Computed values

compound; theory; remark; calculated Tauc gap [eV]; refractive index at 633 nm
a-Ti₀.₃₃Pb₀.₂₈Nb₀.₂Si₀.₁₉O₁.₈₂; r2SCAN with HSE06's shift; a learned potential made the glass; 3.909; 2.140